First-principles data

| Formula | Space group | Method | Calculated onset–gap separation (E<sub>onset</sub> − E<sub>gap</sub>) [eV] | Photon energy hν at the 10 per micron onset of direct absorption [eV] | Direct absorption coefficient at 589 nm [per μm] | Ideal solar cell efficiency for a 0.5 μm thick absorber with direct absorption only [%] |
|---|---|---|---|---|---|---|
| Cs3Sb | P63/mmc | r²SCAN+rVV10 shifted to the HSE06 gap | 0.34 | 1.45 | 15 | 14.2 |
| monoclinic MnFeV<sub>4</sub>O<sub>12</sub> (manganese iron vanadium oxide) | C2 | r²SCAN+U shifted to the HSE06 gap | 0.14 | 2.66 | 4.7 | 21.1 |